DFT results

r2SCAN shifted to the HSE06 gap predicts that Ga$_{2}$Si$_{2}$O$_{7}$ (space group C2/m) has a long-wavelength refractive index of 1.74, an optical dielectric constant of 3.01, an index of refraction at 589 nm of 1.75, an optical birefringence (λ → ∞) of 0.055, a birefringence Δn at 589 nm of 0.059 and a V$_{d}$ of 66. r2SCAN with spin–orbit coupling predicts that Ge$_{2}$TeS$_{2}$ (space group Cc) has an undoped thermopower at 900 K with ∇T along the direction of best electrical conduction of -120 μV/K, a Seebeck coefficient S of the undoped material at 900 K along the axis of second-highest conductivity of 251 μV/K and a Seebeck coefficient S of the undoped material at 900 K along the principal axis of lowest conductivity of -342 μV/K. DFT-HSE06 gives an aluminum-for-magnesium substitution (Al$_{\mathrm{Mg}}$) in MgBa$_{2}$As$_{2}$ (space group Cmc2$_{1}$) a charge-state transition level (0/+) referenced to the VBM of 1.44 eV and a charge-state transition level (0/+) under the CBM of 0.02 eV. DFT-r2SCAN predicts that Ni5Ir3 (space group P4/mmm) has a product of resistivity and electron mean free path along the least favourable axis of 8.81 ×10⁻¹⁶ Ω m² and a degree of spin polarization of the current of 6 %. r2SCAN with HSE06 band edges predicts that O vacancy in pre-perovskite PbTiO3 (space group I4/m) (site 8h at 0.26 0.55 0) has a charge-state transition level (+/2+) referenced to the VBM of 2.72 eV, a charge-state transition level (+/2+) under the CBM of 0.79 eV, a charge-state transition level (0/+) referenced to the VBM of 2.81 eV, a charge-state transition level (0/+) under the CBM of 0.71 eV, a charge-state transition level (-/0) referenced to the VBM of 3.16 eV and a charge-state transition level (-/0) under the CBM of 0.36 eV. DFT-r2SCAN predicts that ordered Ba$_{0.5}$Ca$_{0.5}$Au$_{2}$In (space group R$\bar{3}$m) has a ΔH$_{f}$ of -0.62 eV per atom. r2SCAN+rVV10 gives C$_{10}$H$_{8}$O$_{6}$Pb (space group C2/c) an elastic modulus c$_{44}$ of 11.4 GPa, an elastic modulus c$_{55}$ of 17.3 GPa, an elastic modulus c$_{66}$ of 10.5 GPa, an elastic modulus c$_{15}$ of 16.5 GPa, an elastic modulus c$_{25}$ of 1.5 GPa and an elastic modulus c$_{35}$ of 2.3 GPa. DFT-r2SCAN gives CsNaSnF6 (space group Pbcn) an electron density-of-states effective mass of 0.67 m0, a CB effective density of states at 300 K of 1.4e+19 per cm³, an energy separation to the next conduction band of 0.47 eV, a density-of-states mass m$_{d}$* for holes of 17 m0, a valence band effective density of states N$_{v}$ at 300 K of 1.7e+21 per cm³ and an energy spacing of the two uppermost valence bands of 0.00 eV. DFT-HSE06 predicts that an arsenic-on-aluminum antisite defect (As$_{\mathrm{Al}}$) in ordered Ga$_{0.875}$Al$_{0.125}$As (space group F$\bar{4}$3m) (remark: further charges may be stable) has a FWHM at 300 K of the luminescence from electron capture by a centre of charge +2 of 0.23 eV. r2SCAN+rVV10 gives Bi$_{5}$AuCa$_{6}$ (space group Cmmm) a nearest-neighbour bond length d(Ca–Au) of 3.24 Å and a nearest-neighbour bond length d(Ca–Bi) of 3.27 Å. r2SCAN+rVV10 gives GaSe$_{2}$ (space group P$\bar{1}$) (absolute temperature 600 K) a size of cubic forces relative to harmonic forces in per cent for classical thermal motion of 27, a 4ph percentage of the scattering rate of heat-carrying modes of 24 and a percent of lattice heat conduction due to interband phonon tunneling of 5. r2SCAN with HSE06 band edges gives a carbon-for-oxygen substitution (C$_{\mathrm{O}}$) in δ-SrSiO$_{3}$ (site multiplicity 2, Wyckoff letter i, coordinates 0.44, 0.69, 0.86) a charge-state transition level (2-/-) referenced to the VBM of 3.73 eV and a charge-state transition level (2-/-) under the CBM of 2.47 eV. r2SCAN+rVV10 predicts that R$\bar{3}$m Ba$_{2}$NF(10$\bar{1}$4) deposited on P$\bar{4}$m2 AlInAs$_{2}$(100) [zincblende (110)] has a work of separation of 0.84 J/m², a shortest interatomic distance across the interface of 1.80 Å and a dipole-induced potential shift at the interface of -2.09 eV. r2SCAN with HSE06 band edges gives an oxygen-for-sulfur substitution (O$_{\mathrm{S}}$) in Sc$_{2}$S$_{3}$ (space group P$\bar{1}$) (Wyckoff position 2i (0.34, 0.62, 0.12), at the chemical potential limit that most favours the defect) a formation energy with the Fermi level at midgap of 0.84 eV. HSE06+D3 predicts that a sheet of ScAgP2Se6 (space group P-31c) (2 layers) has a cleaving energy of 0.22 J/m². DFT-r2SCAN gives Tc$_{7}$U$_{4}$Ge$_{6}$ (space group Im$\bar{3}$m) an average QTAIM atomic volume of U of 18.7 Å3, an average QTAIM atomic volume of Tc of 16.6 Å3 and an average QTAIM atomic volume of Ge of 16.2 Å3. DFT-r2SCAN predicts that BiSnTi$_{6}$ (space group Pm$\bar{3}$) has a modulus of rigidity of 56 GPa and an E-modulus of 144 GPa. PET-OMat-S (machine-learned potential) predicts that GaCuRhTi (space group F$\bar{4}$3m) ((111) biaxial strain, ε = +2.4%) has a minimum optical phonon frequency ω$_{min}$ at the Γ point (imaginary modes negative) of 79.94 cm⁻¹. N12-SX gives the (001) face of PtSbAs (space group P2$_{1}$3) (6.2 Å slab) a calculated E$_{g}$ (direct) of 0.730 eV. WC predicts that cubic K2TiTeO6 (space group Fm-3m) (lattice fixed to that of K2HfTeO6) has a calculated E$_{g}$ (direct) of 0.782 eV. DFT-r2SCAN gives Pt$_{8}$RuV$_{2}$ (space group C2/m) a DOS at the Fermi level of 0.87 per eV per atom. DFT-r2SCAN predicts that InSc$_{2}$O (space group Cmcm) has a Drude plasma energy ħΩ_p of 2.75 eV, an rms Fermi velocity ⟨v_F²⟩^(1/2) of 3.48 ×10⁵ m/s, a figure of merit ρ$_{0λ}$ of 24.1 ×10⁻¹⁶ Ω m², an ω$_{p}$,min of 1.75 eV, a maximum plasma frequency of 3.53 eV and a figure of merit ρλ along the optimal transport axis of 14.7 ×10⁻¹⁶ Ω m². DFT-r2SCAN predicts that crystalline MoN on amorphous ZrO2 with 4.5 O/nm² between them (remark: a learned potential made the glass) has a Φ$_{m}$ of the separated electrode of 5.861 eV. r2SCAN with HSE06 band edges gives a niobium-for-uranium substitution (Nb$_{\mathrm{U}}$) in UTm$_{6}$O$_{12}$ (space group R$\bar{3}$) a FWHM at 300 K of the luminescence from electron capture by a centre of charge 0 of 0.66 eV. DFT-r2SCAN predicts that FeAuAl2 (space group P4/mmm) has a magnitude of the Fe spin magnetic moment with spin-orbit coupling of 2.25 Bohr magnetons. DFT-r2SCAN predicts that YMgAgAu (space group F-43m) has an Y 4d orbital occupancy per atom of 2.5, a centroid of the occupied Y 4d PDOS (E$_{F}$ = 0) of -2.31 eV, an Ag 4d orbital occupancy per atom of 9.8, a centroid of the occupied Ag 4d PDOS (E$_{F}$ = 0) of -5.24 eV, an Au 5d orbital occupancy per atom of 9.7 and a centroid of the occupied Au 5d PDOS (E$_{F}$ = 0) of -4.88 eV. DFT-r2SCAN predicts that Zr4AgC3 (space group P63/mmc) has a mean atoms-in-molecules (AIM) charge on Zr of 1.82 e, a mean atoms-in-molecules (AIM) charge on Ag of -1.03 e and a mean atoms-in-molecules (AIM) charge on C of -2.08 e. r2SCAN with HSE06 band edges gives N on O's site in ZnTi(BO3)2 (space group P21/c) (site 4e at 0.48 0.54 0.76, in the growth that favours it most) a formation energy with the Fermi level at midgap of 2.67 eV. DFT-HSE06 predicts that VSiC$_{2}$ (space group P3m1) (ε = +1% along [11$\bar{2}$0], all other strain components zero) has an electronic density of states near the Fermi level (within about 0.4 eV) of 0.220 states/eV per atom. DFT-HSE06 gives Ga$_{2}$Sr$_{3}$P$_{4}$ (space group C2/c) a calculated direct band gap of 1.85 eV and a calculated band gap with SOC of 1.76 eV. r2SCAN+rVV10 predicts that Tl(NO$_{3}$)$_{3}$·3H$_{2}$O (space group R$\bar{3}$) has an average QTAIM atomic volume of Tl of 14.3 Å3, an average QTAIM atomic volume of N of 5.4 Å3, an average QTAIM atomic volume of H of 1.7 Å3 and an average QTAIM atomic volume of O of 14.0 Å3. DFT-r2SCAN gives the (01-12) surface of Nb2V3Cr (space group R-3m) (ending in half a plane of V over Nb) a work function φ of 3.88 eV.